We ran MACE-MPA-0 (machine-learned potential) on thenardite (sodium sulphate) and found that its volume of the conventional unit cell is 745.5 Å³, its number of formula units Z is 8 and its volume per atom is 13.31 Å³.

We ran r²SCAN+rVV10 on CsRbB₂Br₈ [P-3, #147] and found that its volume of the conventional unit cell is 389.6 Å³ and its number of formula units Z is 1.

When wurtzite indium(III) arsenide is calculated with PBEsol, the volume of the conventional unit cell (4 atoms) is 113.0 Å³.

When ZrNbTi₂O₈ [C222, #21] is calculated with PBE, the conventional cell volume (Z = 2) is 308.9 Å³ and the volume per atom is 12.87 Å³.

When KLi₂P [R3m, #160] is calculated with BLYP, the unit-cell volume (hexagonal axes) is 299.7 Å³, the number of atoms in the cell is 12 and the volume per atom is 24.97 Å³.

We ran LDA on GaB₂NP₂ [P3m1, #156] and found that its unit cell volume is 69.41 Å³, its number of atoms in the cell is 6 and its volume per atom is 11.57 Å³.

We ran r²SCAN on BaPtSn [P2₁3, #198] and found that its volume of the unit cell is 365.3 Å³ and its number of formula units Z is 4.

We ran MACE-MPA-0 (machine-learned potential) on K₃RbCd₄Cl₁₂ [Im-3m, #229] and found that its cell volume is 1174 Å³ and its number of formula units Z is 2.

When SrZn₂PtGe [I4mm, #107] is calculated with HSE06, the cell volume V is 202.0 Å³ and the number of atoms in the cell is 10.

We ran LDA on CaIrO3 [Cmcm] and found that its cell volume V is 215.6 Å³, its number of atoms in the cell is 20 and its volume per atom is 10.78 Å³.

When TiRhCuSi2 [I-4m2] is calculated with revTPSS, the unit-cell volume (10 atoms) is 137.6 Å³ and the volume per atom is 13.76 Å³.

When Sc₃LiAl₂ [P4/mmm, #123] is calculated with r²SCAN+SOC, the unit cell volume is 119.8 Å³ and the number of formula units Z is 1.